Calculated properties

crystal	symmetry	method	result
Cu2Mg(PO4)2	P1	DFT-r2SCAN	√⟨u_a²⟩ of Cu at 298 K 0.088 Å; Cu rms displacement from equilibrium along b, ⟨u_b²⟩^(1/2), at 298 K 0.095 Å; Cu c-axis RMS displacement at 298 K 0.084 Å; √⟨u_a²⟩ of Mg at 298 K 0.091 Å; Mg rms displacement from equilibrium along b, ⟨u_b²⟩^(1/2), at 298 K 0.086 Å; Mg c-axis RMS displacement at 298 K 0.074 Å
HfZrO4	P21/c	DFT-r2SCAN	√⟨u_a²⟩ of O at 298 K 0.076 Å; O rms displacement from equilibrium along b, ⟨u_b²⟩^(1/2), at 298 K 0.080 Å; O c-axis RMS displacement at 298 K 0.076 Å
Cu2InGaS4	I-4	DFT-r2SCAN	Cu c-axis RMS displacement at 298 K 0.122 Å; r.m.s. amplitude of thermal vibration of Cu transverse to the c-axis at T = 298 K 0.125 Å; In c-axis RMS displacement at 298 K 0.098 Å; r.m.s. amplitude of thermal vibration of In transverse to the c-axis at T = 298 K 0.100 Å; Ga c-axis RMS displacement at 298 K 0.092 Å; r.m.s. amplitude of thermal vibration of Ga transverse to the c-axis at T = 298 K 0.094 Å
YBi2FeO6	R3	r²SCAN+U	Y c-axis RMS displacement at 298 K 0.085 Å; r.m.s. amplitude of thermal vibration of Y transverse to the c-axis at T = 298 K 0.083 Å; Bi c-axis RMS displacement at 298 K 0.090 Å; r.m.s. amplitude of thermal vibration of Bi transverse to the c-axis at T = 298 K 0.096 Å; Fe c-axis RMS displacement at 298 K 0.088 Å; r.m.s. amplitude of thermal vibration of Fe transverse to the c-axis at T = 298 K 0.076 Å
NaCdSb	Pnma	r²SCAN+rVV10	√⟨u_a²⟩ of Sb at 298 K 0.130 Å; Sb rms displacement from equilibrium along b, ⟨u_b²⟩^(1/2), at 298 K 0.123 Å; Sb c-axis RMS displacement at 298 K 0.121 Å
Sc2GeO5	C2/c	DFT-r2SCAN	√⟨u_a²⟩ of Sc at 298 K 0.064 Å; Sc rms displacement from equilibrium along b, ⟨u_b²⟩^(1/2), at 298 K 0.066 Å; Sc c-axis RMS displacement at 298 K 0.065 Å; √⟨u_a²⟩ of Ge at 298 K 0.060 Å; Ge rms displacement from equilibrium along b, ⟨u_b²⟩^(1/2), at 298 K 0.062 Å; Ge c-axis RMS displacement at 298 K 0.064 Å
Pr3Si2O7Cl3	P21	DFT-r2SCAN	√⟨u_a²⟩ of O at 298 K 0.091 Å; O rms displacement from equilibrium along b, ⟨u_b²⟩^(1/2), at 298 K 0.090 Å; O c-axis RMS displacement at 298 K 0.088 Å; √⟨u_a²⟩ of Cl at 298 K 0.099 Å; Cl rms displacement from equilibrium along b, ⟨u_b²⟩^(1/2), at 298 K 0.109 Å; Cl c-axis RMS displacement at 298 K 0.100 Å
PbZrS3	Pnma	DFT-r2SCAN	√⟨u_a²⟩ of Pb at 298 K 0.151 Å; Pb rms displacement from equilibrium along b, ⟨u_b²⟩^(1/2), at 298 K 0.122 Å; Pb c-axis RMS displacement at 298 K 0.190 Å; √⟨u_a²⟩ of Zr at 298 K 0.122 Å; Zr rms displacement from equilibrium along b, ⟨u_b²⟩^(1/2), at 298 K 0.090 Å; Zr c-axis RMS displacement at 298 K 0.113 Å
Pr3UO6Cl3	P63/m	DFT-r2SCAN	Cl c-axis RMS displacement at 298 K 0.101 Å; r.m.s. amplitude of thermal vibration of Cl transverse to the c-axis at T = 298 K 0.107 Å
ordered Mg0.5Zn0.5Se	Cm	r²SCAN+rVV10	√⟨u_a²⟩ of Se at 298 K 0.109 Å; Se rms displacement from equilibrium along b, ⟨u_b²⟩^(1/2), at 298 K 0.108 Å; Se c-axis RMS displacement at 298 K 0.107 Å
TbNi4Si	Cmmm	DFT-r2SCAN	√⟨u_a²⟩ of Si at 298 K 0.079 Å; Si rms displacement from equilibrium along b, ⟨u_b²⟩^(1/2), at 298 K 0.066 Å; Si c-axis RMS displacement at 298 K 0.064 Å
InHf2(PO4)3	R-3c	DFT-r2SCAN	O c-axis RMS displacement at 298 K 0.113 Å; r.m.s. amplitude of thermal vibration of O transverse to the c-axis at T = 298 K 0.119 Å
AlSiAsS	P3m1	r²SCAN+rVV10	Al c-axis RMS displacement at 298 K 0.121 Å; r.m.s. amplitude of thermal vibration of Al transverse to the c-axis at T = 298 K 0.095 Å; Si c-axis RMS displacement at 298 K 0.118 Å; r.m.s. amplitude of thermal vibration of Si transverse to the c-axis at T = 298 K 0.093 Å; As c-axis RMS displacement at 298 K 0.123 Å; r.m.s. amplitude of thermal vibration of As transverse to the c-axis at T = 298 K 0.091 Å
Sc(HCO2)3 (scandium(III) formate)	R-3c	r²SCAN+rVV10	Sc c-axis RMS displacement at 298 K 0.088 Å; r.m.s. amplitude of thermal vibration of Sc transverse to the c-axis at T = 298 K 0.140 Å; H c-axis RMS displacement at 298 K 0.188 Å; r.m.s. amplitude of thermal vibration of H transverse to the c-axis at T = 298 K 0.222 Å; C c-axis RMS displacement at 298 K 0.118 Å; r.m.s. amplitude of thermal vibration of C transverse to the c-axis at T = 298 K 0.143 Å
AgCrZrS4	Imma	DFT-r2SCAN	√⟨u_a²⟩ of Ag at 298 K 0.126 Å; Ag rms displacement from equilibrium along b, ⟨u_b²⟩^(1/2), at 298 K 0.116 Å; Ag c-axis RMS displacement at 298 K 0.130 Å; √⟨u_a²⟩ of Cr at 298 K 0.084 Å; Cr rms displacement from equilibrium along b, ⟨u_b²⟩^(1/2), at 298 K 0.089 Å; Cr c-axis RMS displacement at 298 K 0.089 Å
RbSm2Ag3Se5	Cmcm	r²SCAN+rVV10	√⟨u_a²⟩ of Rb at 298 K 0.145 Å; Rb rms displacement from equilibrium along b, ⟨u_b²⟩^(1/2), at 298 K 0.139 Å; Rb c-axis RMS displacement at 298 K 0.154 Å; √⟨u_a²⟩ of Ag at 298 K 0.130 Å; Ag rms displacement from equilibrium along b, ⟨u_b²⟩^(1/2), at 298 K 0.131 Å; Ag c-axis RMS displacement at 298 K 0.142 Å
Ba2Hf3S8	C2/m	r²SCAN+rVV10	√⟨u_a²⟩ of S at 298 K 0.109 Å; S rms displacement from equilibrium along b, ⟨u_b²⟩^(1/2), at 298 K 0.109 Å; S c-axis RMS displacement at 298 K 0.113 Å
SrPdZn	Pnma	DFT-r2SCAN	√⟨u_a²⟩ of Zn at 298 K 0.121 Å; Zn rms displacement from equilibrium along b, ⟨u_b²⟩^(1/2), at 298 K 0.107 Å; Zn c-axis RMS displacement at 298 K 0.111 Å
Ba5(BO3)3(CN)	C2221	DFT-r2SCAN	√⟨u_a²⟩ of N at 298 K 0.174 Å; N rms displacement from equilibrium along b, ⟨u_b²⟩^(1/2), at 298 K 0.168 Å; N c-axis RMS displacement at 298 K 0.188 Å
BaMg2Si2	I4/mmm	DFT-r2SCAN	Ba c-axis RMS displacement at 298 K 0.101 Å; r.m.s. amplitude of thermal vibration of Ba transverse to the c-axis at T = 298 K 0.092 Å; Mg c-axis RMS displacement at 298 K 0.096 Å; r.m.s. amplitude of thermal vibration of Mg transverse to the c-axis at T = 298 K 0.096 Å; Si c-axis RMS displacement at 298 K 0.084 Å; r.m.s. amplitude of thermal vibration of Si transverse to the c-axis at T = 298 K 0.092 Å
La4MnOS6	P63mc	DFT-r2SCAN	S c-axis RMS displacement at 298 K 0.110 Å; r.m.s. amplitude of thermal vibration of S transverse to the c-axis at T = 298 K 0.117 Å
LiMnVF6	P321	r²SCAN+U	F c-axis RMS displacement at 298 K 0.108 Å; r.m.s. amplitude of thermal vibration of F transverse to the c-axis at T = 298 K 0.105 Å
Na4CoTeO6	P2/c	r²SCAN+U	√⟨u_a²⟩ of Na at 298 K 0.112 Å; Na rms displacement from equilibrium along b, ⟨u_b²⟩^(1/2), at 298 K 0.103 Å; Na c-axis RMS displacement at 298 K 0.116 Å; √⟨u_a²⟩ of Co at 298 K 0.079 Å; Co rms displacement from equilibrium along b, ⟨u_b²⟩^(1/2), at 298 K 0.070 Å; Co c-axis RMS displacement at 298 K 0.074 Å
BaNd2ZnS5	I4/mcm	DFT-r2SCAN	S c-axis RMS displacement at 298 K 0.099 Å; r.m.s. amplitude of thermal vibration of S transverse to the c-axis at T = 298 K 0.103 Å